Computed values

We ran r2SCAN on K2Sc(CO3)(PO4) (#11) and found that its hole mass (along [10−1]) is 33 m_e, its hole mass (along b) is 37 m_e and its hole mass (at 29° from a) is 44 m_e.